BCCo2In2Rh4 in I4/mmm, No. 139
functional: DFT (PBEsol)
remark: without LO-TO splitting
maximum zone-center phonon frequency (no LO-TO splitting): 717 cm-1

In0.8125Ga0.1875As0.5P0.5/In0.6875Al0.3125As heterojunction (substrate: In0.625Al0.375As(001))
functional: HSE06 + SOC
CBO (In0.6875Al0.3125As − In0.8125Ga0.1875As0.5P0.5): 0.143 eV
VBO (In0.8125Ga0.1875As0.5P0.5 − In0.6875Al0.3125As): -0.0496 eV
calculated band gap E_g of In0.8125Ga0.1875As0.5P0.5: 0.896 eV
calculated band gap E_g of In0.6875Al0.3125As: 0.990 eV

NiFeSnO4 in Imma, 119Sn Mössbauer spectrum
functional: DFT (r2SCAN)
isomer shift at Sn nuclei (CaSnO3 or SnO2 standard): 0.33 mm/s
Sn quadrupole splitting: -0.74 mm/s
principal EFG component V_zz at the Sn site: 7.82 ×10²¹ V/m²
EFG asymmetry (Sn): 0.94

Ac2H3Sb in C2/m, No. 12
functional: DFT (r2SCAN)
electron effective mass for density of states calculations: 0.94 m₀
effective DOS N_c (T = 300 K): 2.3e+19 cm⁻³
energy separation to the next conduction band: 0.41 eV
hole eff. mass: 0.82 m₀
m_h* (DOS): 1.3 m₀
N_V (300 K): 3.6e+19 cm⁻³